Computed values

C₁₂H₁₄N₄O₆Zn [P1̄, #2] by rVV10 -> unit cell volume 348.5 Å³, number of formula units Z 1, volume per atom 9.418 Å³
Ti₂TaNbGe₂ [P4̄m2, #115] by rev-vdW-DF2 -> unit-cell volume 103.2 Å³, number of formula units Z 1, volume per atom 17.19 Å³
LiCa₂AgI₆ [R3, #146] by PET-MAD-S 1.6 (machine-learned potential) -> unit cell volume (hexagonal axes, 30 atoms) 1077 Å³, volume per atom 35.91 Å³
V₁₂Mo₂SiGe [Fm3̄, #202] by DFT-r2SCAN -> conventional cell volume 867.6 Å³, number of atoms in the cell 64